Simulation summary

[r2SCAN+rVV10] Tl₂TeCl₆ in R3̄, #148: frequency of the highest optical mode at q = 0 neglecting LO–TO splitting = 299 cm-1, Raman shift of the strongest line from 120 to 400 cm⁻¹ = 136 cm-1, differential Raman cross-section per unit volume of the most intense peak between 120 and 400 cm⁻¹ = 1456.8 10⁻⁹ per cm and steradian, total Raman efficiency S_tot in the 120–400 cm⁻¹ window without LO lines = 3404.9 10⁻⁹ per cm and steradian, peak area of the strongest Raman mode in the 120–400 cm⁻¹ region normalized to the area of the entire spectrum = 43 %
[r²SCAN] CsRbHfCl₆ in F4̄3m, #216: frequency of the highest optical mode at q = 0 neglecting LO–TO splitting = 329 cm-1, Raman shift of the strongest line from 120 to 400 cm⁻¹ = 164 cm-1, differential Raman cross-section per unit volume of the most intense peak between 120 and 400 cm⁻¹ = 174.6 10⁻⁹ per cm and steradian, total Raman efficiency S_tot in the 120–400 cm⁻¹ window without LO lines = 277.3 10⁻⁹ per cm and steradian, peak area of the strongest Raman mode in the 120–400 cm⁻¹ region normalized to the area of the entire spectrum = 62 %
[r²SCAN] RaHBr in P6̄m2, #187: frequency of the highest optical mode at q = 0 neglecting LO–TO splitting = 881 cm-1, position of the strongest IR band = 881 cm-1, IR intensity ratio I_max/ΣI = 83 %, IR intensity of the strongest mode = 3079 km/mol per formula unit, total IR intensity per unit volume = 42.64 km/mol per Å³
[r2SCAN+rVV10] LiAlI₄ in I4̄, #82: frequency of the highest optical mode at q = 0 neglecting LO–TO splitting = 337 cm-1, Raman shift of the strongest line from 120 to 400 cm⁻¹ = 144 cm-1, differential Raman cross-section per unit volume of the most intense peak between 120 and 400 cm⁻¹ = 384.4 10⁻⁹ per cm and steradian, total Raman efficiency S_tot in the 120–400 cm⁻¹ window without LO lines = 395.0 10⁻⁹ per cm and steradian, peak area of the strongest Raman mode in the 120–400 cm⁻¹ region normalized to the area of the entire spectrum = 39 %
[r2SCAN+rVV10] GaAlCl₆ in P312, #149: frequency of the highest optical mode at q = 0 neglecting LO–TO splitting = 398 cm-1, Raman shift of the strongest line from 120 to 400 cm⁻¹ = 301 cm-1, differential Raman cross-section per unit volume of the most intense peak between 120 and 400 cm⁻¹ = 198.1 10⁻⁹ per cm and steradian, total Raman efficiency S_tot in the 120–400 cm⁻¹ window without LO lines = 331.8 10⁻⁹ per cm and steradian, peak area of the strongest Raman mode in the 120–400 cm⁻¹ region normalized to the area of the entire spectrum = 60 %
[r2SCAN+rVV10] YScCl₆ in R3, #146: frequency of the highest optical mode at q = 0 neglecting LO–TO splitting = 321 cm-1, Raman shift of the strongest line from 120 to 400 cm⁻¹ = 265 cm-1, differential Raman cross-section per unit volume of the most intense peak between 120 and 400 cm⁻¹ = 120.7 10⁻⁹ per cm and steradian, total Raman efficiency S_tot in the 120–400 cm⁻¹ window without LO lines = 210.2 10⁻⁹ per cm and steradian, peak area of the strongest Raman mode in the 120–400 cm⁻¹ region normalized to the area of the entire spectrum = 37 %
[r²SCAN] KZnSb in P6₃/mmc, #194: frequency of the highest optical mode at q = 0 neglecting LO–TO splitting = 208 cm-1, position of the strongest IR band = 208 cm-1, IR intensity ratio I_max/ΣI = 74 %, IR intensity of the strongest mode = 319 km/mol per formula unit, total IR intensity per unit volume = 4.58 km/mol per Å³
[r²SCAN] KBrO₃ in R3m, #160: frequency of the highest optical mode at q = 0 neglecting LO–TO splitting = 800 cm-1, Raman shift of the strongest line from 700 to 1400 cm⁻¹ = 800 cm-1, differential Raman cross-section per unit volume of the most intense peak between 700 and 1400 cm⁻¹ = 418.7 10⁻⁹ per cm and steradian, total Raman efficiency S_tot in the 700–1400 cm⁻¹ window without LO lines = 713.0 10⁻⁹ per cm and steradian, peak area of the strongest Raman mode in the 700–1400 cm⁻¹ region normalized to the area of the entire spectrum = 48 %
[r²SCAN] LiMgIrH6 in F-43m: frequency of the highest optical mode at q = 0 neglecting LO–TO splitting = 2206 cm-1, lowest optic-mode frequency ω_opt,min = -82 cm-1
[r2SCAN+rVV10] AlBr₃ in Imm2, #44: frequency of the highest optical mode at q = 0 neglecting LO–TO splitting = 474 cm-1, Raman shift of the strongest line from 120 to 400 cm⁻¹ = 203 cm-1, differential Raman cross-section per unit volume of the most intense peak between 120 and 400 cm⁻¹ = 248.8 10⁻⁹ per cm and steradian, total Raman efficiency S_tot in the 120–400 cm⁻¹ window without LO lines = 250.8 10⁻⁹ per cm and steradian, peak area of the strongest Raman mode in the 120–400 cm⁻¹ region normalized to the area of the entire spectrum = 50 %
[r²SCAN] SrRu₂P₂ in I4/mmm, #139: frequency of the highest optical mode at q = 0 neglecting LO–TO splitting = 386 cm-1, lowest optic-mode frequency ω_opt,min = 93 cm-1, in-phase vibration frequency of Sr and its periodic replicas = 93 cm-1
[r²SCAN] AlH₃ in R3̄c, #167: frequency of the highest optical mode at q = 0 neglecting LO–TO splitting = 2069 cm-1, lowest optic-mode frequency ω_opt,min = 332 cm-1, in-phase vibration frequency of H and its periodic replicas = 1216 cm-1
[r²SCAN] PbTi(BO₃)₂ in R3̄, #148: frequency of the highest optical mode at q = 0 neglecting LO–TO splitting = 1225 cm-1, Raman shift of the strongest line from 120 to 400 cm⁻¹ = 380 cm-1, differential Raman cross-section per unit volume of the most intense peak between 120 and 400 cm⁻¹ = 343.9 10⁻⁹ per cm and steradian, total Raman efficiency S_tot in the 120–400 cm⁻¹ window without LO lines = 405.7 10⁻⁹ per cm and steradian, peak area of the strongest Raman mode in the 120–400 cm⁻¹ region normalized to the area of the entire spectrum = 25 %
[r²SCAN] LiTaO₃ in Pnna, #52: frequency of the highest optical mode at q = 0 neglecting LO–TO splitting = 860 cm-1, differential Raman cross-section per unit volume of the most intense peak between 120 and 400 cm⁻¹ = 52.9 10⁻⁹ per cm and steradian, total Raman efficiency S_tot in the 120–400 cm⁻¹ window without LO lines = 250.1 10⁻⁹ per cm and steradian, peak area of the strongest Raman mode in the 120–400 cm⁻¹ region normalized to the area of the entire spectrum = 7 %
[r2SCAN+rVV10] marcasite-type RuP2 in Pnnm: frequency of the highest optical mode at q = 0 neglecting LO–TO splitting = 511 cm-1, strongest Raman mode frequency = 449 cm-1, differential Raman cross-section per unit volume of the most intense peak above 50 cm⁻¹ = 9865.3 10⁻⁹ per cm and steradian, total Raman scattering efficiency above 50 cm⁻¹ (excluding LO modes) = 11901.4 10⁻⁹ per cm and steradian, area fraction of the most intense Raman band among all bands above 50 cm⁻¹ (excluding longitudinal modes) = 83 %
[r2SCAN+rVV10] γ-SnF2 in P41212: frequency of the highest optical mode at q = 0 neglecting LO–TO splitting = 448 cm-1, Raman shift of the strongest line from 120 to 400 cm⁻¹ = 368 cm-1, differential Raman cross-section per unit volume of the most intense peak between 120 and 400 cm⁻¹ = 104.5 10⁻⁹ per cm and steradian, total Raman efficiency S_tot in the 120–400 cm⁻¹ window without LO lines = 155.8 10⁻⁹ per cm and steradian, peak area of the strongest Raman mode in the 120–400 cm⁻¹ region normalized to the area of the entire spectrum = 27 %
[r²SCAN] RbKTeO₃ in P3̄, #147: frequency of the highest optical mode at q = 0 neglecting LO–TO splitting = 770 cm-1, Raman shift of the strongest line from 700 to 1400 cm⁻¹ = 770 cm-1, differential Raman cross-section per unit volume of the most intense peak between 700 and 1400 cm⁻¹ = 125.7 10⁻⁹ per cm and steradian, total Raman efficiency S_tot in the 700–1400 cm⁻¹ window without LO lines = 180.6 10⁻⁹ per cm and steradian, peak area of the strongest Raman mode in the 700–1400 cm⁻¹ region normalized to the area of the entire spectrum = 42 %
[r2SCAN+rVV10] CsCa(N₃)Cl₂ in P2/m, #10: frequency of the highest optical mode at q = 0 neglecting LO–TO splitting = 2147 cm-1, Raman shift of the strongest line from 120 to 400 cm⁻¹ = 135 cm-1, differential Raman cross-section per unit volume of the most intense peak between 120 and 400 cm⁻¹ = 237.7 10⁻⁹ per cm and steradian, total Raman efficiency S_tot in the 120–400 cm⁻¹ window without LO lines = 350.9 10⁻⁹ per cm and steradian, peak area of the strongest Raman mode in the 120–400 cm⁻¹ region normalized to the area of the entire spectrum = 60 %
[r²SCAN] YNi₂Ir₃ in P6/mmm, #191: frequency of the highest optical mode at q = 0 neglecting LO–TO splitting = 295 cm-1, lowest optic-mode frequency ω_opt,min = 52 cm-1, in-phase vibration frequency of Y and its periodic replicas = 112 cm-1
[r²SCAN] SrIrPb3 in I4mm: frequency of the highest optical mode at q = 0 neglecting LO–TO splitting = 166 cm-1, lowest optic-mode frequency ω_opt,min = 37 cm-1, in-phase vibration frequency of Sr and its periodic replicas = 74 cm-1
[r²SCAN] Ba2HfTiO6 in Amm2: frequency of the highest optical mode at q = 0 neglecting LO–TO splitting = 714 cm-1, Raman shift of the strongest line from 120 to 400 cm⁻¹ = 350 cm-1, differential Raman cross-section per unit volume of the most intense peak between 120 and 400 cm⁻¹ = 245.2 10⁻⁹ per cm and steradian, total Raman efficiency S_tot in the 120–400 cm⁻¹ window without LO lines = 608.2 10⁻⁹ per cm and steradian, peak area of the strongest Raman mode in the 120–400 cm⁻¹ region normalized to the area of the entire spectrum = 18 %
[r²SCAN] SrCu₂P₄ in I4/mmm, #139: frequency of the highest optical mode at q = 0 neglecting LO–TO splitting = 490 cm-1, lowest optic-mode frequency ω_opt,min = 65 cm-1, in-phase vibration frequency of Sr and its periodic replicas = 76 cm-1
[r²SCAN] BaPd₅ in P6/mmm, #191: frequency of the highest optical mode at q = 0 neglecting LO–TO splitting = 222 cm-1, lowest optic-mode frequency ω_opt,min = 58 cm-1, in-phase vibration frequency of Ba and its periodic replicas = 87 cm-1
[r2SCAN+rVV10] CsPO₃ in P2₁/c, #14: frequency of the highest optical mode at q = 0 neglecting LO–TO splitting = 1275 cm-1, differential Raman cross-section per unit volume of the most intense peak between 120 and 400 cm⁻¹ = 14.5 10⁻⁹ per cm and steradian, total Raman efficiency S_tot in the 120–400 cm⁻¹ window without LO lines = 36.6 10⁻⁹ per cm and steradian, peak area of the strongest Raman mode in the 120–400 cm⁻¹ region normalized to the area of the entire spectrum = 10 %
[r²SCAN] SrMgIn₃ in I4̄m2, #119: frequency of the highest optical mode at q = 0 neglecting LO–TO splitting = 203 cm-1, lowest optic-mode frequency ω_opt,min = 52 cm-1, in-phase vibration frequency of Sr and its periodic replicas = 81 cm-1
[r²SCAN] RaPdH₂ in P4/mbm, #127: frequency of the highest optical mode at q = 0 neglecting LO–TO splitting = 1581 cm-1
[r²SCAN] RbOCN in Pnma, #62: frequency of the highest optical mode at q = 0 neglecting LO–TO splitting = 2286 cm-1, strongest Raman mode frequency = 113 cm-1, differential Raman cross-section per unit volume of the most intense peak above 50 cm⁻¹ = 67.3 10⁻⁹ per cm and steradian, total Raman scattering efficiency above 50 cm⁻¹ (excluding LO modes) = 299.6 10⁻⁹ per cm and steradian, area fraction of the most intense Raman band among all bands above 50 cm⁻¹ (excluding longitudinal modes) = 22 %
[r2SCAN+rVV10] ThTiGeO₆ in Cm, #8: frequency of the highest optical mode at q = 0 neglecting LO–TO splitting = 777 cm-1, Raman shift of the strongest line from 120 to 400 cm⁻¹ = 178 cm-1, differential Raman cross-section per unit volume of the most intense peak between 120 and 400 cm⁻¹ = 143.8 10⁻⁹ per cm and steradian, total Raman efficiency S_tot in the 120–400 cm⁻¹ window without LO lines = 474.7 10⁻⁹ per cm and steradian, peak area of the strongest Raman mode in the 120–400 cm⁻¹ region normalized to the area of the entire spectrum = 15 %
[r²SCAN] Rb2NaSbF6 in Fm-3m: frequency of the highest optical mode at q = 0 neglecting LO–TO splitting = 473 cm-1
[r2SCAN+rVV10] K2Li2Th3P4 in P3m1: frequency of the highest optical mode at q = 0 neglecting LO–TO splitting = 446 cm-1, lowest optic-mode frequency ω_opt,min = 24 cm-1, in-phase vibration frequency of K and its periodic replicas = 70 cm-1
[r²SCAN] YIr₃B₂ in P6/mmm, #191: frequency of the highest optical mode at q = 0 neglecting LO–TO splitting = 639 cm-1, lowest optic-mode frequency ω_opt,min = 57 cm-1, in-phase vibration frequency of Y and its periodic replicas = 120 cm-1
[r2SCAN+rVV10] LaYBr6 in R3: frequency of the highest optical mode at q = 0 neglecting LO–TO splitting = 201 cm-1, Raman shift of the strongest line from 120 to 400 cm⁻¹ = 151 cm-1, differential Raman cross-section per unit volume of the most intense peak between 120 and 400 cm⁻¹ = 145.2 10⁻⁹ per cm and steradian, total Raman efficiency S_tot in the 120–400 cm⁻¹ window without LO lines = 247.8 10⁻⁹ per cm and steradian, peak area of the strongest Raman mode in the 120–400 cm⁻¹ region normalized to the area of the entire spectrum = 33 %